First-principles data

GaLaO6Y2 in Cmc2_1 by PET-MAD, harmonic, at constant volume, on a structure that the potential relaxed and DFT didn't => MLIP harmonic C_V(298 K) 202 J/(mol K)
CCaFSc in Pmmn by PET-MAD, harmonic, at constant volume, on a structure that the potential relaxed and DFT didn't => MLIP harmonic C_V(298 K) 84.0 J/(mol K)